Simulation summary

O2 S2 Sn1 Sr2 (space group No. 12); r²SCAN; lattice vibrational entropy at 50 K: 19.6 J/(mol K); lattice vibrational entropy at 100 K: 64.4 J/(mol K); lattice vibrational entropy at 200 K: 142.8 J/(mol K); lattice vibrational entropy at 298 K: 200.9 J/(mol K); lattice vibrational entropy at 600 K: 314.3 J/(mol K); lattice vibrational entropy at 1000 K: 401.8 J/(mol K)
Cl6 Mg1 Ra2 (space group No. 14); r2SCAN+rVV10; lattice vibrational entropy at 50 K: 60.3 J/(mol K); lattice vibrational entropy at 100 K: 144.0 J/(mol K); lattice vibrational entropy at 200 K: 269.1 J/(mol K); lattice vibrational entropy at 298 K: 351.9 J/(mol K); lattice vibrational entropy at 600 K: 504.0 J/(mol K); lattice vibrational entropy at 1000 K: 618.3 J/(mol K)
Hf1 Mo1 O6 Sr2 (space group No. 14); r2SCAN+U; lattice vibrational entropy at 50 K: 16 J/(mol K); lattice vibrational entropy at 100 K: 62 J/(mol K); lattice vibrational entropy at 200 K: 155 J/(mol K); lattice vibrational entropy at 298 K: 230 J/(mol K); lattice vibrational entropy at 600 K: 385 J/(mol K); lattice vibrational entropy at 1000 K: 507 J/(mol K)
Bi5 La3 Mg1 (space group No. 193); r2SCAN+rVV10; lattice vibrational entropy at 50 K: 97.2 J/(mol K); lattice vibrational entropy at 100 K: 214.2 J/(mol K); lattice vibrational entropy at 200 K: 357.3 J/(mol K); lattice vibrational entropy at 298 K: 444.6 J/(mol K); lattice vibrational entropy at 600 K: 600.3 J/(mol K); lattice vibrational entropy at 1000 K: 714.6 J/(mol K)
Au1 Bi2 Gd1 O6 (space group No. 10); r²SCAN; lattice vibrational entropy at 50 K: 30 J/(mol K); lattice vibrational entropy at 100 K: 85 J/(mol K); lattice vibrational entropy at 200 K: 182 J/(mol K); lattice vibrational entropy at 298 K: 259 J/(mol K); lattice vibrational entropy at 600 K: 416 J/(mol K); lattice vibrational entropy at 1000 K: 539 J/(mol K)
Ag3 P2 S8 Y1 (space group No. 15); r²SCAN; lattice vibrational entropy at 50 K: 71 J/(mol K); lattice vibrational entropy at 100 K: 175 J/(mol K); lattice vibrational entropy at 200 K: 337 J/(mol K); lattice vibrational entropy at 298 K: 454 J/(mol K); lattice vibrational entropy at 600 K: 682 J/(mol K); lattice vibrational entropy at 1000 K: 855 J/(mol K)
Mn2FeNbO6 (space group R3); r2SCAN+U; lattice vibrational entropy at 50 K: 9 J/(mol K); lattice vibrational entropy at 100 K: 44 J/(mol K); lattice vibrational entropy at 200 K: 127 J/(mol K); lattice vibrational entropy at 298 K: 199 J/(mol K); lattice vibrational entropy at 600 K: 352 J/(mol K); lattice vibrational entropy at 1000 K: 475 J/(mol K)
LiBaH3 (space group Pm-3m); r²SCAN; lattice vibrational entropy at 50 K: 8.5 J/(mol K); lattice vibrational entropy at 100 K: 23.0 J/(mol K); lattice vibrational entropy at 200 K: 48.5 J/(mol K); lattice vibrational entropy at 298 K: 72.5 J/(mol K); lattice vibrational entropy at 600 K: 134.5 J/(mol K); lattice vibrational entropy at 1000 K: 191.5 J/(mol K)
Ba5 Cl2 O9 Ru2 (space group No. 194); r²SCAN; lattice vibrational entropy at 50 K: 65 J/(mol K); lattice vibrational entropy at 100 K: 185 J/(mol K); lattice vibrational entropy at 200 K: 380 J/(mol K); lattice vibrational entropy at 298 K: 522 J/(mol K); lattice vibrational entropy at 600 K: 808 J/(mol K); lattice vibrational entropy at 1000 K: 1031 J/(mol K)
B6 Ba7 Ga1 O18 (space group No. 148); r²SCAN; lattice vibrational entropy at 50 K: 83 J/(mol K); lattice vibrational entropy at 100 K: 240 J/(mol K); lattice vibrational entropy at 200 K: 512 J/(mol K); lattice vibrational entropy at 298 K: 720 J/(mol K); lattice vibrational entropy at 600 K: 1168 J/(mol K); lattice vibrational entropy at 1000 K: 1542 J/(mol K)
Ba3 O9 W2 (space group No. 167); r²SCAN; lattice vibrational entropy at 50 K: 48 J/(mol K); lattice vibrational entropy at 100 K: 126 J/(mol K); lattice vibrational entropy at 200 K: 258 J/(mol K); lattice vibrational entropy at 298 K: 360 J/(mol K); lattice vibrational entropy at 600 K: 573 J/(mol K); lattice vibrational entropy at 1000 K: 742 J/(mol K)
Cr1 Nb1 O6 Sr2 (space group No. 12); r2SCAN+U; lattice vibrational entropy at 50 K: 13 J/(mol K); lattice vibrational entropy at 100 K: 53 J/(mol K); lattice vibrational entropy at 200 K: 138 J/(mol K); lattice vibrational entropy at 298 K: 210 J/(mol K); lattice vibrational entropy at 600 K: 362 J/(mol K); lattice vibrational entropy at 1000 K: 484 J/(mol K)